First-principles data

Q: What does r2SCAN, for one domain at 0 K give for KSnAs in P63mc?
A: The unsigned longitudinal piezoelectric modulus d in the c direction is 0.8 pC/N.